{"formula": "LiAlSiC₂", "sg": "P3m1", "xc": "DFT (r2SCAN)", "total magnetic moment [μB/formula unit]": 0.00}